Compound, Space group, Method, r2SCAN+U frequency of the lowest zone-center optical mode (imaginary reported as negative) [cm⁻¹], Average phonon frequency (r2SCAN+U) [cm⁻¹], Zero-point vibrational energy (ZPVE) calculated with r2SCAN+U [meV per atom], Highest r2SCAN+U phonon frequency [cm⁻¹], Cu mean force constant ⟨F⟩ from r2SCAN+U [N/m], Cu-projected mean phonon frequency from r2SCAN+U [cm⁻¹]
CuNiMnO4, Imma, "harmonic phonons (r²SCAN+U, with PBEsol+U's Born charges)", 87, 374, 69.5, 681, 151, 172